Calculated properties

1. V2Pt (space group P63/mmc): GGA-PBE total spin moment per formula unit 0.00 μB
2. cubic TiMo7 (space group Im-3m, #229): r²SCAN total spin moment per formula unit 0.00 μB
3. orthorhombic HfFe (space group Cmcm, #63): r²SCAN total spin moment per formula unit 0.00 μB
4. Lu2AgNbO6 (space group Pnnm): HSE total spin moment per formula unit 0.00 μB